Computed values

SnSc₆P₂S₃ in C2/m, #12 / r2SCAN meta-GGA / mean net atomic charge of Sc from Bader analysis 1.65 e / mean net atomic charge of Sn from Bader analysis -1.54 e / mean net atomic charge of P from Bader analysis -1.88 e / mean net atomic charge of S from Bader analysis -1.52 e
Al₁₂PdMg₁₆ in Cm, #8 / r2SCAN meta-GGA / electric field gradient V_zz at Pd -3.90 ×10²¹ V/m² / quadrupole asymmetry parameter for palladium 0.58 / abs(C_Q) for Pd 62.2 MHz / highest zero-field quadrupole resonance frequency of the Pd nuclei 17.6 MHz
Al₂Ag₂Ba in P4/nmm, #129 / r2SCAN meta-GGA / ΔE_f -0.21 eV per atom
Mo₃B₂ in P4/mbm, #127, neutral B vacancy (V_B), μ_B at the B-rich limit / r2SCAN meta-GGA / unrelaxed defect formation energy 1.60 eV / ΔM_tot 0.0 Bohr magnetons
MoVZr in Imma, #74, (110)-oriented surface / r2SCAN meta-GGA / vacuum work function 3.80 eV
AlCaSbO in P6₃mc, #186 / mBJ / calculated minimum direct band gap 2.488 eV
PbNaSI in R3m, #160 / r²SCAN+rVV10 shifted to the HSE06 gap / direct absorption onset at α = 1 μm⁻¹ 3.07 eV / calculated onset energy in excess of the band gap E_g 0.15 eV / direct absorption onset at α = 10 μm⁻¹ 3.35 eV / linear absorption coefficient (direct transitions, 589 nm) 0.00 per μm / ideal PCE at 0.5 μm absorber thickness (direct transitions only) 3.5 %
RhMnZrHf in P4mm, #99, (001)-oriented surface, top layer Rh, then Hf and, on the other side, top layer Zr, then Mn / r2SCAN meta-GGA / average surface energy 2.24 J/m² / average isotropic surface stress (positive = tensile) 1.7 N/m
τ-boride Co₂₀Ti₃B₆, (100)-oriented surface / r2SCAN meta-GGA / surface energy γ 2.81 J/m²
WO₈P₂ in C2/m, #12, Cl atom occupying an O lattice site (Cl_O), 4i Wyckoff site with reduced coordinates (0.01, 0, 0.76) / r²SCAN+rVV10 with HSE06 band edges (remark: further charges may be stable) / (1+/0) CTL above the VBM 2.52 eV / (1+/0) CTL below the CBM 1.07 eV
Ga₅Ni₂La₄ in P2/m, #10 / r2SCAN meta-GGA / spectral width of the hyperbolic regime 0.00 eV / mean imaginary part of the interband dielectric function from 800 to 2500 nm 41
ordered Mg₀.₈Zn₀.₂Pt in P4/mmm, #123 / r2SCAN meta-GGA / shear modulus G 69.0 GPa / Young's modulus E 179 GPa / ν 0.30 / density 12.4 g cm⁻³ / bulk modulus (K) 147 GPa / universal anisotropic index 0.70
AlReSi in I4mm, #107 / r²SCAN+rVV10 / calculated smallest direct gap 1.07 eV
SnAu₂Ca₂ in C2/c, #15 / r2SCAN meta-GGA / imaginary part of the interband dielectric function at 0.5 eV 69 / imaginary part of the interband dielectric function at 0.75 eV 64 / imaginary part of the interband dielectric function at 1 eV 47 / imaginary part of the interband dielectric function at 1.25 eV 33 / imaginary part of the interband dielectric function at 1.5 eV 22 / imaginary part of the interband dielectric function at 2 eV 17
Sc₄C₂SbP in P6̄m2, #187 / HISS / density of states within about 0.2 eV of the Fermi energy 0.155 states/eV per atom
Ca3Hg in Pnma / r2SCAN meta-GGA / calculated band gap 0.00 eV
MgCd2Sc6Zn3 in Cmmm / DFT (PBEsol) / density of states within about 0.4 eV of the Fermi energy 0.890 states/eV per atom / isotropic shear modulus μ (Hill approximation) 38.56 GPa / Young's modulus (Voigt–Reuss–Hill average) 98.49 GPa / frequency of the highest optical mode at Γ in the computed cell 267.4 cm-1 / enthalpy of mixing ΔH_mix from the P4/mmm end members MgSc₂Zn and CdSc₂Zn -2.703 meV atom⁻¹ / Poisson's ratio ν_H in the Hill approximation 0.277
MoB in I41/amd, (103) surface, ending in Mo over Mo and B / r2SCAN meta-GGA / Δz of surface Mo (positive away from the slab center) -0.20 Å
Ba3NiTa2O9 in P-3m1 / r²SCAN+U / K_0 154 GPa
Ag₇Sr₃Ge₄ in C2/m, #12 / r2SCAN meta-GGA / N(E_F) 0.35 per eV per atom
Au₂BaAs₂ in C2/m, #12 / r2SCAN meta-GGA / density of states at the Fermi level with spin-orbit coupling 0.41 per eV per atom
largely disordered AlPt deposited on Al₂O₃ / r²SCAN with HSE06 band edges (remark: a learned potential made the glass; doubtful) / E_F − E_v at the interface 4.274 eV
V₂SrO₄ in I4₁/amd, #141 / r²SCAN+U / density 4.71 g cm⁻³ / energy relative to competing phases 111 meV atom⁻¹
Zn2SeTe in P3m1 / r2SCAN meta-GGA / wavenumber of the lowest-lying optical phonon at the Brillouin zone centre (negative if imaginary) 28.95 cm-1